First-principles data

PtTe2 (P-3m1) (strained +2.25% in shear between [1-100] and [11-20]) was studied in r2SCAN meta-GGA (remark: without LO-TO splitting), where its highest optical phonon frequency at Γ equals 171 cm⁻¹.

Cd2Zn2Se3Te (C2) was studied in PET-MAD-S 1.6 (machine-learned potential) (remark: without LO-TO splitting), where its highest optical phonon frequency at Γ equals 208 cm⁻¹.

Ni2Zn2Ge (P-3m1) was studied in DFT (PBEsol) (remark: without LO-TO splitting), where its highest optical phonon frequency at Γ equals 276 cm⁻¹.

Within DFT (PBEsol), CuAgSO4 (I-4) (remark: without LO-TO splitting) is found to have a highest optical phonon frequency at Γ of 995 cm⁻¹.